{"compound": "RuPt5GeSi5", "space_group": "Pm", "method": "PBE", "conventional cell volume (12 atoms) [Å³]": 177.9, "volume per atom [Å³]": 14.83}
{"compound": "Rb3TeH", "space_group": "#221", "method": "r2SCAN", "conventional cell volume (5 atoms) [Å³]": 176.1}
{"compound": "In2BAs3", "space_group": "#156", "method": "PBE", "conventional cell volume (Z = 1) [Å³]": 145.7}
{"compound": "MoNbPb2Se4", "space_group": "#25", "method": "rev-vdW-DF2", "conventional cell volume (8 atoms) [Å³]": 191.8, "volume per atom [Å³]": 23.98}
{"compound": "AlCrH6", "space_group": "#148", "method": "r2SCAN", "conventional cell volume (hexagonal axes, Z = 3) [Å³]": 202.6}
{"compound": "Ga2CoZr", "space_group": "#63", "method": "r2SCAN", "conventional cell volume [Å³]": 243.0, "number of formula units Z": 4}
{"compound": "fcc Ca", "space_group": "Fm-3m", "method": "WC", "conventional cell volume (4 atoms) [Å³]": 158.3}
{"compound": "Pb2OTe", "space_group": "#115", "method": "LDA", "conventional cell volume (Z = 1) [Å³]": 98.60}
{"compound": "ZrRh2Cu", "space_group": "P4/mmm", "method": "r²SCAN+SOC", "conventional cell volume (Z = 1) [Å³]": 59.05}
{"compound": "RuAlO4", "space_group": "#109", "method": "HSE06", "conventional cell volume [Å³]": 232.8, "number of atoms in the cell": 24}
{"compound": "CaYGa2Si2", "space_group": "P-6m2", "method": "r2SCAN", "conventional cell volume [Å³]": 123.3, "number of formula units Z": 1}
{"compound": "Sc2IrNi", "space_group": "Fm-3m", "method": "HSE06", "conventional cell volume [Å³]": 258.9, "number of atoms in the cell": 16, "volume per atom [Å³]": 16.18}
{"compound": "Ge2O3H3F", "space_group": "#157", "method": "r2SCAN", "conventional cell volume [Å³]": 112.9, "number of formula units Z": 1}
{"compound": "La5AgTi2O7S5", "space_group": "Pnma", "method": "r2SCAN", "conventional cell volume (80 atoms) [Å³]": 1435}
{"compound": "AgCs2SbCl6", "space_group": "#123", "method": "PET-MAD-S 1.6 (machine-learned potential)", "conventional cell volume (10 atoms) [Å³]": 314.8}
{"compound": "SnCd2Se4", "space_group": "#42", "method": "PBEsol", "conventional cell volume [Å³]": 805.0, "number of atoms in the cell": 28}